Calculated properties

Q: What does SG4 give for neutral B at an interstitial site (B<sub>i</sub>) in Al<sub>4</sub>Cu<sub>3</sub>Pt<sub>2</sub> (No. 10) (36-atom cell, from the pure elements) (remark: doubtful: it includes the strain energy of another functional's geometry)?
A: The ΔE<sub>f</sub> is 0.5 eV.

Task: estimate the HSE06 with spin–orbit coupling result for holes in beta-calcium tetraborate.
Answer: maximum PF/τ at 300 K 13 ×10¹⁰ W/(m K² s), maximum PF/τ at 600 K 21 ×10¹⁰ W/(m K² s) and maximum PF/τ at 900 K 24 ×10¹⁰ W/(m K² s)

Task: estimate the DFT (r2SCAN) result for Al<sub>2</sub>Cu<sub>3</sub>AgNi<sub>2</sub> (No. 160).
Answer: enthalpy of formation -0.2 eV atom⁻¹

Task: estimate the r²SCAN+U and HSE06 result for pseudobrookite cobalt dititanate.
Answer: total (electronic + ionic) dielectric constant 21

Q: What does DFT (PBEsol) give for HfCu<sub>2</sub>BaS<sub>4</sub> (No. 23) (-2.4% uniaxial strain along [100])?
A: The computed minimum direct band gap is 1.487 eV.

Task: estimate the DFT (r2SCAN) result for NiAs-type CuSn (-1% biaxial strain in the (0001) plane).
Answer: minimum optical phonon frequency ω<sub>min</sub> at the Γ point (imaginary modes negative) 111.5 1/cm

Q: What does DFT (r2SCAN) give for GaZn<sub>3</sub>Hf<sub>2</sub> (No. 69)?
A: The average QTAIM atomic volume of Hf is 15.5 Å³, the average QTAIM atomic volume of Zn is 16.5 Å³ and the average QTAIM atomic volume of Ga is 18.8 Å³.

Task: estimate the DFT (r2SCAN) result for Au<sub>5</sub>MgBa<sub>12</sub> (No. 71).
Answer: enthalpy of formation -0.5 eV atom⁻¹